Calculated properties

Formula & Space group & Case & Method & Result \\
\hline
ScPSe4 & C2/m & at 300 K & r2SCAN+rVV10 & median v_g of heat-carrying phonons along the κ_max direction 1.3 km/s; median τ_ph (heat carriers, highest-κ direction) 9.3 ps \\
SrTm2O4 & Pnma & at 600 K & r2SCAN & median v_g (heat carriers, lowest-κ direction) 2.1 km/s; median relaxation time of heat-carrying phonons along the lowest-κ direction 9.1 ps \\
ZrAsO4 & Cm & at 300 K & r2SCAN & median v_g (heat carriers, lowest-κ direction) 1.6 km/s; median relaxation time of heat-carrying phonons along the lowest-κ direction 10 ps \\
tetragonal NdZnAsO & P4/nmm, tetragonal & 300 K & r2SCAN & median v_g of heat-carrying phonons along the κ_max direction 1.9 km/s; median τ_ph (heat carriers, highest-κ direction) 7.9 ps \\
trigonal RhSi₂O(PO₄)₃ & P321, trigonal & 600 K & r2SCAN & median heat-carrier speed 3.0 km/s \\
orthorhombic arsenic anhydride & - & 300 K & r2SCAN & median v_g (heat carriers, lowest-κ direction) 1.9 km/s; median relaxation time of heat-carrying phonons along the lowest-κ direction 4.4 ps \\
triclinic GaSe₂ & P1̄, triclinic & 300 K & r2SCAN+rVV10 & median v_g of heat-carrying phonons along the κ_max direction 1.5 km/s; median τ_ph (heat carriers, highest-κ direction) 10 ps \\
monoclinic vanadium dioxide fluoride (VO₂F) & Cc, monoclinic & 600 K & r2SCAN & median v_g (heat carriers, lowest-κ direction) 2.2 km/s; median relaxation time of heat-carrying phonons along the lowest-κ direction 0.65 ps \\
tetragonal Rb₂ZnGeSe₄ & I4̄2m, tetragonal & 300 K & r2SCAN+rVV10 & median v_g of heat-carrying phonons along the κ_max direction 1.6 km/s; median τ_ph (heat carriers, highest-κ direction) 5.5 ps \\
monoclinic Na₂TiO₃ & C2/c, monoclinic & 300 K & r2SCAN & median v_g (heat carriers, lowest-κ direction) 2.5 km/s; median relaxation time of heat-carrying phonons along the lowest-κ direction 6.7 ps \\
Bi2Te2S & P21/m & at 300 K & r2SCAN+rVV10 & median v_g of heat-carrying phonons along the κ_max direction 1.1 km/s; median τ_ph (heat carriers, highest-κ direction) 2.3 ps \\
monoclinic AgIrCl₆ & C2, monoclinic & 300 K & r2SCAN+rVV10 & median v_g (heat carriers, lowest-κ direction) 0.94 km/s; median relaxation time of heat-carrying phonons along the lowest-κ direction 12 ps \\
alpha-VTeO₄ & - & 600 K & r2SCAN+U+rVV10 & median v_g of heat-carrying phonons along the κ_max direction 2.4 km/s; median τ_ph (heat carriers, highest-κ direction) 5.7 ps \\
orthorhombic BaDyCuTe₃ & Cmcm, orthorhombic & 300 K & r2SCAN+rVV10 & median v_g (heat carriers, lowest-κ direction) 1.4 km/s; median relaxation time of heat-carrying phonons along the lowest-κ direction 25 ps \\
ZrSn2Se4 & Pbam & at 300 K & r2SCAN+rVV10 & median v_g (heat carriers, lowest-κ direction) 0.65 km/s; median relaxation time of heat-carrying phonons along the lowest-κ direction 5.9 ps \\
monoclinic AgFe(SeO₄)₂ & C2/m, monoclinic & 300 K & r2SCAN+U & median v_g of heat-carrying phonons along the κ_max direction 1.8 km/s \\
tetragonal KMnAs & P4/nmm, tetragonal & 300 K & r2SCAN+rVV10 & median v_g (heat carriers, lowest-κ direction) 0.99 km/s; median relaxation time of heat-carrying phonons along the lowest-κ direction 13 ps \\
monoclinic sodium yttrium double sulfate (NaY(SO₄)₂) & P2₁/m, monoclinic & 300 K & r2SCAN & median v_g of heat-carrying phonons along the κ_max direction 2.0 km/s; median τ_ph (heat carriers, highest-κ direction) 4.2 ps \\
tetragonal lutetium oxide bromide (LuOBr) & P4/nmm, tetragonal & 300 K & r2SCAN+rVV10 & median v_g (heat carriers, lowest-κ direction) 1.0 km/s; median relaxation time of heat-carrying phonons along the lowest-κ direction 23 ps \\
rhombohedral RbDyO₂ & R3̄m, rhombohedral & 600 K & r2SCAN & median v_g (heat carriers, lowest-κ direction) 1.7 km/s; median relaxation time of heat-carrying phonons along the lowest-κ direction 5.2 ps \\
orthorhombic CsErCdTe₃ & Cmcm, orthorhombic & 300 K & r2SCAN+rVV10 & median v_g (heat carriers, lowest-κ direction) 0.70 km/s; median relaxation time of heat-carrying phonons along the lowest-κ direction 15 ps \\
rhombohedral TlBS₂ & R3̄m, rhombohedral & 300 K & r2SCAN & median v_g (heat carriers, lowest-κ direction) 1.3 km/s; median relaxation time of heat-carrying phonons along the lowest-κ direction 11 ps \\
ScSbS3 & P21/m & at 300 K & r2SCAN+rVV10 & median v_g (heat carriers, lowest-κ direction) 1.4 km/s; median relaxation time of heat-carrying phonons along the lowest-κ direction 87 ps \\
tetragonal La₂CuZnAs₂O₂ & P4̄m2, tetragonal & 300 K & r2SCAN & median v_g of heat-carrying phonons along the κ_max direction 1.9 km/s; median τ_ph (heat carriers, highest-κ direction) 7.0 ps \\